[PBEsol+DMFT] Sr2Ni2Sn2N [C2/m], (010) surface, 4.2 Å film: largest local d moment surviving at long times in the paramagnet = 0.128 μ_B, max. d-shell μ_inst = 1.040 μ_B, quasiparticle mass renormalisation = 1.239